{"formula": "Ac3 Bi1 K4 O8", "sg": "R-3m", "xc": "r²SCAN", "cell volume V (hexagonal axes) [Å³]": 931.7, "number of formula units Z": 3}
{"formula": "Na2MnPuS4", "sg": "P2/m", "xc": "r²SCAN", "cell volume V [Å³]": 170.4, "number of atoms in the cell": 8, "volume per atom [Å³]": 21.30}
{"formula": "Pd1 Pt1 Si1", "sg": "F-43m", "xc": "r²SCAN", "cell volume V (Z = 4) [Å³]": 184.6}
{"formula": "Co6 Nb1 Te3", "sg": "P21/m", "xc": "r²SCAN", "cell volume V (20 atoms) [Å³]": 366.0}
{"formula": "Nb3Cu4", "sg": "I4/mmm", "xc": "PBEsol", "cell volume V [Å³]": 199.8, "number of formula units Z": 2, "volume per atom [Å³]": 14.27}
{"formula": "Mn8 Ti1 V3", "sg": "P-4m2", "xc": "PET-OMat-S (machine-learned potential)", "cell volume V [Å³]": 144.4, "number of formula units Z": 1}
{"formula": "BaInGa2Ge", "sg": "Imm2", "xc": "SevenNet-l3i5 (machine-learned potential)", "cell volume V [Å³]": 253.2, "number of formula units Z": 2}
{"formula": "InN (indium mononitride)", "xc": "GFN1-xTB (tight binding)", "cell volume V (4 atoms) [Å³]": 69.65}
{"formula": "Cr3 Fe4", "sg": "C2/m", "xc": "SevenNet-0 (machine-learned potential)", "cell volume V [Å³]": 158.2, "number of atoms in the cell": 14}
{"formula": "bridgmanite (magnesium metasilicate)", "xc": "r2SCAN0", "cell volume V [Å³]": 159.0, "number of formula units Z": 4, "volume per atom [Å³]": 7.950}
{"formula": "La2 Ni1 S5 Zn1", "sg": "Pnma", "xc": "r2SCAN+rVV10", "cell volume V (36 atoms) [Å³]": 780.1}
{"formula": "Al1 Hf1 Pd1 Zr1", "sg": "F-43m", "xc": "PBEsol", "cell volume V [Å³]": 286.1, "number of atoms in the cell": 16}
{"formula": "Nb1 S1 Se3 W1", "sg": "P3m1", "xc": "HSE06+D3(BJ)", "cell volume V (6 atoms) [Å³]": 114.4}
{"formula": "Cd1 Te2 Zn1", "sg": "Pmc21", "xc": "PET-OMat-S (machine-learned potential)", "cell volume V [Å³]": 262.4, "number of formula units Z": 2}
{"formula": "Mg3Hf2ZrIr3In3", "sg": "Imm2", "xc": "MACE-MPA-0+D3(BJ) (machine-learned potential)", "cell volume V [Å³]": 418.9, "number of atoms in the cell": 24}
{"formula": "F6 Na2 Th1", "sg": "P321", "xc": "r²SCAN", "cell volume V (9 atoms) [Å³]": 117.5}
{"formula": "Sc3IrO", "sg": "R-3c", "xc": "PBEsol", "cell volume V (hexagonal axes) [Å³]": 470.4, "number of atoms in the cell": 30}
{"formula": "Al3 B1 N1 P3", "sg": "Cm", "xc": "MACE-MPA-0 (machine-learned potential)", "cell volume V [Å³]": 253.1, "number of atoms in the cell": 16}
{"formula": "Cu1 Ru1 Ta2", "sg": "P4/mmm", "xc": "PET-OMat-S (machine-learned potential)", "cell volume V [Å³]": 186.4, "number of formula units Z": 3}
{"formula": "KTaF6 (potassium hexafluorotantalate(V))", "sg": "Fm-3m", "xc": "r²SCAN", "cell volume V [Å³]": 754.0, "number of formula units Z": 4}
{"formula": "Cl2 F9 Mg2 Rb3", "sg": "I4/mmm", "xc": "r2SCAN+rVV10", "cell volume V [Å³]": 496.6, "number of atoms in the cell": 32, "volume per atom [Å³]": 15.52}
{"formula": "F6 Pd2 Pt1", "sg": "P42/mnm", "xc": "r²SCAN", "cell volume V (Z = 2) [Å³]": 257.4, "volume per atom [Å³]": 14.30}
{"formula": "C2 Mo1 V3", "sg": "P-3m1", "xc": "PBEsol", "cell volume V (Z = 2) [Å³]": 132.2}
{"formula": "Ca2 Ge1 Pd2", "sg": "P4/mbm", "xc": "r²SCAN", "cell volume V [Å³]": 209.4, "number of formula units Z": 2}